{"formula": "Ge2Sb2Se5", "sg": "P-3m1", "xc": "r2SCAN+rVV10", "ratio of bulk modulus to shear modulus": 1.51, "speed of sound (longitudinal) [km s⁻¹]": 3.67, "S-wave velocity VS [km s⁻¹]": 2.18, "Debye-averaged speed of sound [km s⁻¹]": 2.41, "characteristic Debye temperature Θ [K]": 246, "amorphous limit of the lattice thermal conductivity [W m⁻¹ K⁻¹]": 0.52}
{"formula": "LaCrSb3", "sg": "Pbcm", "xc": "r2SCAN+rVV10", "remark": "metallic, and in good metals electrons carry most of the heat", "ratio of bulk modulus to shear modulus": 1.88, "speed of sound (longitudinal) [km s⁻¹]": 4.00, "S-wave velocity VS [km s⁻¹]": 2.23, "Debye-averaged speed of sound [km s⁻¹]": 2.48, "characteristic Debye temperature Θ [K]": 250, "amorphous limit of the lattice thermal conductivity [W m⁻¹ K⁻¹]": 0.54}